Calculated properties

At the r2SCAN+rVV10 with HSE06 band edges level, a Te vacancy (VTe) in ordered Hg0.25Zn0.75Te in Pmn21, No. 31 (2a site (0, 0.16, 0.39), most favorable growth conditions for the defect) (remark: further charges may be stable) shows a charge-state +2 formation energy (E_F at the VB maximum) of 1.40 eV, a charge-state +1 formation energy (E_F at the VB maximum) of 2.21 eV, a charge-state 0 formation energy (E_F at the VB maximum) of 1.76 eV, a charge-state -1 formation energy (E_F at the VB maximum) of 3.20 eV and a charge-state -2 formation energy (E_F at the VB maximum) of 4.50 eV.
According to DFT (r2SCAN), La6CoNiAg2 in R-3, No. 148 has a lanthanum electric field gradient (V_zz) of 7.79 ×10²¹ V/m², an EFG asymmetry (La) of 0.86, a magnitude of the La quadrupole coupling constant of 38.8 MHz, a highest nuclear quadrupole resonance frequency of lanthanum of 7.65 MHz, a cobalt electric field gradient (V_zz) of 0.47 ×10²¹ V/m² and an EFG asymmetry (Co) of 0.00.
At the DFT (r2SCAN) level, RaGeN2 in Cmce, No. 64 shows a hole mass parallel to the c-axis of 1.0 mₑ, a hole effective mass along a of 1.3 mₑ and a m*_h,b of 7.1 mₑ.
According to DFT (r2SCAN), HfNiSi3 in Cmmm has an interband imaginary permittivity ε″ at 0.5 eV of 56, an interband imaginary permittivity ε″ at 0.75 eV of 36, an interband imaginary permittivity ε″ at 1 eV of 41, an interband imaginary permittivity ε″ at 1.25 eV of 35, an interband imaginary permittivity ε″ at 1.5 eV of 26 and an interband imaginary permittivity ε″ at 2 eV of 21.
At the DFT (r2SCAN) level, InAl3Sb4 in P-43m (remark: signs depend on the cell's orientation) shows a second-order nonlinear coefficient d14 of 91.3 pm/V.
At the DFT (r2SCAN) level, Ba2Zn3In4Ga in P-4m2, No. 115 shows an interband imaginary permittivity ε″ at 0.5 eV of 56, an interband imaginary permittivity ε″ at 0.75 eV of 28, an interband imaginary permittivity ε″ at 1 eV of 17, an interband imaginary permittivity ε″ at 1.25 eV of 16, an interband imaginary permittivity ε″ at 1.5 eV of 24 and an interband imaginary permittivity ε″ at 2 eV of 17.
At the DFT (r2SCAN) level, BiCuO2 in P63/mmc, No. 194 shows an electron effective mass in the ab plane of 0.42 mₑ and an effective mass of electrons along the crystallographic c axis of 0.46 mₑ.
At the DFT (r2SCAN) level, Ra3OsO6 in I4/m, No. 87 shows a Fermi-level density of states of 0.24 per eV per atom.
According to DFT (r2SCAN), CrRh6Zn in P4/mmm, No. 123 has a largest local spin moment inside an integration sphere of 2.52 μ_B.
At the DFT (r2SCAN) level, Th2S5 in Pbcn, No. 60 shows an effective mass of electrons along the crystallographic c axis of 0.43 mₑ, an a-axis electron effective mass of 0.43 mₑ and an effective electron mass in the b direction of 7.2 mₑ.
According to r2SCAN+rVV10 with HSE06 band edges, a native Hf interstitial (Hf_i) in HfI4 in C2/c, No. 15 (remark: further charges may be stable) has a PL FWHM (300 K, hole capture, initial charge +1) of 0.47 eV.
At the DFT (r2SCAN) level, Rb2NbF6 in P-3m1, No. 164 shows an rms atomic displacement of rubidium per Cartesian direction at 298 K of 0.138 angstrom, an rms atomic displacement of niobium per Cartesian direction at 298 K of 0.109 angstrom and an rms atomic displacement of fluorine per Cartesian direction at 298 K of 0.165 angstrom.
According to DFT (r2SCAN), CaAu4ZnAl2 in R-3m, No. 166 has a width of the hyperbolic frequency range of 0.00 eV and an average interband contribution to Im(ε) in the 800–2500 nm range of 46.
At the DFT-PBEsol level, the BeHgZn3Te5(100) surface in Imm2, No. 44 (6.4 Å thin film) shows a conduction band minimum below the vacuum level of 3.95 eV.
According to DFT (r2SCAN), SrMgGe in P-62m, No. 189 has a NN Mg–Ge separation of 2.88 angstrom and a NN Sr–Ge separation of 3.19 angstrom.
According to DFT (r2SCAN), K2TcF6 in P-3m1 has a Weiss temperature θ_W of -7.5 K.